Simulation summary

In the lab, Mo3Ge (Pm-3n) shows a density of 9.7 g/cm³ (cubic). With DFT (r2SCAN), we obtain for A15 Mo₃Ge (space group Pm3̄n, #223) a 300 K volume of 15.12 A^3/atom, a crystal density (300 K) of 9.90 g/cm3, a static bulk modulus B_0 of 252 GPa, a bulk modulus K at T = 0 K of 249 GPa, a bulk modulus K at room temperature of 246 GPa and a Cp at room temperature of 94.8 J/(mol K).
With DFT (r2SCAN), we obtain for CaMg₂PAs (space group P3m1, #156) an entropy at 298.15 K of 136.90 J/(mol K).
With DFT (r2SCAN), we obtain for Mg₂FeRh₃ (space group P4/mmm, #123) an energy above the convex hull of 1 meV per atom, a crystal binding energy relative to isolated atoms of 4.50 eV/atom, a D(E_F) of 0.29 per eV per atom, a bare linear specific-heat coefficient γ_b of 4.14 mJ/(mol K²) and a ρ of 8.02 g/cm3.
With PBEsol+DMFT, we obtain for BaCaRh₂Ge₂ (space group P4mm, #99) an electronic specific-heat coefficient γ of 8.070 mJ/(mol K²).
Calculations on La2BiTe (space group I41/amd) with r²SCAN+rVV10 yield an energy above the convex hull of 0.0 meV per atom, a crystal binding energy relative to isolated atoms of 4.98 eV/atom, a D(E_F) of 0.47 per eV per atom, a bare linear specific-heat coefficient γ_b of 4.44 mJ/(mol K²), a ρ of 7.28 g/cm3 and a formation energy with SOC of -1.587 eV/atom.
With DFT (r2SCAN), we obtain for LaAlO₃ (space group Cmcm, #63) a phonon entropy S_ph(50 K) of 6.0 J/(mol K), a phonon entropy S_ph(100 K) of 24.5 J/(mol K), a phonon entropy S_ph(200 K) of 63.5 J/(mol K), a phonon entropy S_ph(298 K) of 96.5 J/(mol K), a phonon entropy S_ph(600 K) of 169.5 J/(mol K) and a phonon entropy S_ph(1000 K) of 229.5 J/(mol K).
With DFT (r2SCAN), we obtain for FePd9Bi2 (space group P4/mmm) an energy above the convex hull of 13 meV per atom, a crystal binding energy relative to isolated atoms of 4.04 eV/atom, a D(E_F) of 0.44 per eV per atom, a bare linear specific-heat coefficient γ_b of 12.6 mJ/(mol K²), a ρ of 12.17 g/cm3 and a formation energy with SOC of -0.164 eV/atom.
With r²SCAN+rVV10, we obtain for amorphous Sb43Ge26Te31 (remark: a learned potential made the glass) a vibrational entropy at room temperature of 5.58 k_B per atom and an energy of zero-point motion of 20.3 meV per atom.
Calculations on TiPt₈ (space group I4/mmm, #139) with DFT (r2SCAN) yield a phonon entropy S_ph(50 K) of 40.5 J/(mol K), a phonon entropy S_ph(100 K) of 127.8 J/(mol K), a phonon entropy S_ph(200 K) of 259.2 J/(mol K), a phonon entropy S_ph(298 K) of 343.8 J/(mol K), a phonon entropy S_ph(600 K) of 497.7 J/(mol K) and a phonon entropy S_ph(1000 K) of 612.0 J/(mol K).
Calculations on TiPdZn₂ (space group F4̄3m, #216) with DFT (r2SCAN) yield an energy above the convex hull of 36 meV per atom, a crystal binding energy relative to isolated atoms of 3.35 eV/atom, a D(E_F) of 0.47 per eV per atom, a bare linear specific-heat coefficient γ_b of 4.40 mJ/(mol K²) and a ρ of 8.17 g/cm3.
With PBEsol+DMFT, we obtain for Y₃RhIn₂Al₃ (space group P6̄2m, #189) an electronic specific-heat coefficient γ of 9.972 mJ/(mol K²).
Calculations on NaOs2O2Cl6 (space group Immm) with r²SCAN+rVV10 yield an energy above the convex hull of 0.0 meV per atom, a crystal binding energy relative to isolated atoms of 4.00 eV/atom, a D(E_F) of 0.27 per eV per atom, a bare linear specific-heat coefficient γ_b of 6.9 mJ/(mol K²), a ρ of 4.91 g/cm3 and a formation energy with SOC of -1.108 eV/atom.
Calculations on La2ZnAs4 (space group P-4m2) with DFT (r2SCAN) yield an energy above the convex hull of 63 meV per atom, a crystal binding energy relative to isolated atoms of 4.06 eV/atom, a D(E_F) of 0.26 per eV per atom, a bare linear specific-heat coefficient γ_b of 4.27 mJ/(mol K²) and a ρ of 6.36 g/cm3.
With PBEsol+DMFT, we obtain for TaNi₅ (space group Cmmm, #65) an electronic specific-heat coefficient γ of 13.512 mJ/(mol K²).
With r²SCAN, harmonic, at constant volume, we obtain for MgB9N (space group R-3m) (element: Mg) a constant-volume heat capacity at 298 K (r2SCAN, harmonic approximation) of 125 J/(mol K).
With DFT-PBEsol, we obtain for RuAl3 (space group Pm-3n) a lowest optical phonon frequency at Γ (imaginary shown as negative) of 139.2 cm^-1, a mean linear thermal expansivity at room temperature of 11.64 ppm/K, a thermodynamic Grüneisen parameter γ_th at room temperature of 2.064, a constant-pressure heat capacity at room temperature of 91.36 J/(mol K) and an entropy at 298.15 K of 106.44 J/(mol K).